According to r2SCAN+rVV10 with HSE06 band edges, P42/mnm SnO2(110) on Pnma GeS(100) has a valence band offset E_v(SnO2) − E_v(GeS) of -2.95 eV and a conduction band offset E_c(SnO2) − E_c(GeS) of -1.78 eV.

At the r2SCAN+rVV10 with HSE06 band edges level, I4/mmm La2O2Te(101) on Fm-3m CaO(100) shows a valence band offset E_v(La2O2Te) − E_v(CaO) of 2.14 eV and a conduction band offset E_c(La2O2Te) − E_c(CaO) of -0.559 eV.

Measurements on the interface of Ge with Al2O3 find a conduction band offset of 2.1 eV (Al2O3's edge is the higher, film, ALD oxide, threshold extrapolated to zero field, Ge gap subtracted, internal photoemission). At the r2SCAN+rVV10 with HSE06 band edges level, the Ge (100) (Fd-3m)/Al2O3 (100) (C2/m) interface shows a valence band offset E_v(Ge) − E_v(Al2O3) of 3.10 eV and a conduction band offset E_c(Ge) − E_c(Al2O3) of -2.86 eV.

According to r2SCAN+rVV10 with HSE06 band edges, the PbTiO3 (100) (P4mm)/Al5C3N (0001) (P63/mmc) interface has a valence band offset E_v(PbTiO3) − E_v(Al5C3N) of -1.41 eV and a conduction band offset E_c(PbTiO3) − E_c(Al5C3N) of -0.85 eV.

According to r2SCAN+rVV10 with HSE06 band edges, P63/mmc BN(0001) on Fd-3m Si(111), fit 2 has a valence band offset E_v(BN) − E_v(Si) of -1.91 eV and a conduction band offset E_c(BN) − E_c(Si) of 2.49 eV.

According to r2SCAN+rVV10 with HSE06 band edges, the CdS (100) (F-43m)/CaS (100) (Fm-3m) interface, fit 2 has a valence band offset E_v(CdS) − E_v(CaS) of 0.175 eV and a conduction band offset E_c(CdS) − E_c(CaS) of -1.11 eV.

At the r2SCAN+rVV10 with HSE06 band edges level, the BaS (100) (Fm-3m)/Pb3O4 (100) (Pbam) interface shows a valence band offset E_v(BaS) − E_v(Pb3O4) of 0.447 eV and a conduction band offset E_c(BaS) − E_c(Pb3O4) of 1.77 eV.

At the HSE06 level, the BeTe (110) (F-43m)/ZnSnAs2 (110) (I-42d) interface, fit 4 (remark: this method missed its lab check) shows a valence band offset E_v(BeTe) − E_v(ZnSnAs2) of -0.44 eV and a conduction band offset E_c(BeTe) − E_c(ZnSnAs2) of 1.28 eV.

At the r2SCAN+rVV10 with HSE06 band edges level, the InSb (100) (F-43m)/MgSe2 (100) (Pa-3) interface shows a valence band offset E_v(InSb) − E_v(MgSe2) of 1.28 eV and a conduction band offset E_c(InSb) − E_c(MgSe2) of -1.29 eV.

At the r2SCAN+rVV10 with HSE06 band edges level, the CdCN2 (11-20) (R-3m)/ScAuSn (110) (F-43m) interface shows a valence band offset E_v(CdCN2) − E_v(ScAuSn) of -2.21 eV and a conduction band offset E_c(CdCN2) − E_c(ScAuSn) of 1.24 eV.

According to r2SCAN+rVV10 with HSE06 band edges, P42/mnm MgF2(110) on Fm-3m Mg2Si(110) has a valence band offset E_v(MgF2) − E_v(Mg2Si) of -7.17 eV and a conduction band offset E_c(MgF2) − E_c(Mg2Si) of 1.92 eV.

According to r2SCAN+rVV10 with HSE06 band edges, the PbS (100) (Fm-3m)/TeO2 (101) (P41212) interface has a valence band offset E_v(PbS) − E_v(TeO2) of 2.79 eV.

At the HSE06 level, P-4m2 CdZnTe2(112) [zincblende (110)] on P-4m2 InGaSb2(100) [zincblende (110)], fit 4 (remark: not checked against measurements) shows a valence band offset E_v(CdZnTe2) − E_v(InGaSb2) of -0.77 eV and a conduction band offset E_c(CdZnTe2) − E_c(InGaSb2) of 0.65 eV.

According to r2SCAN+rVV10 with HSE06 band edges, the InOF (101) (Fddd)/Zn2SnO4 (100) (Imma) [spinel (110)] interface has a valence band offset E_v(InOF) − E_v(Zn2SnO4) of -0.54 eV and a conduction band offset E_c(InOF) − E_c(Zn2SnO4) of -0.21 eV.

According to r2SCAN+rVV10 with HSE06 band edges, the LiBr (110) (Fm-3m)/ZnSiO3 (110) (C2/c) interface has a valence band offset E_v(LiBr) − E_v(ZnSiO3) of 1.32 eV and a conduction band offset E_c(LiBr) − E_c(ZnSiO3) of 1.90 eV.

According to HSE06, I-42d MgGeAs2(001) on F-43m CuI(100) (remark: not checked against measurements) has a valence band offset E_v(MgGeAs2) − E_v(CuI) of -0.70 eV and a conduction band offset E_c(MgGeAs2) − E_c(CuI) of -1.72 eV.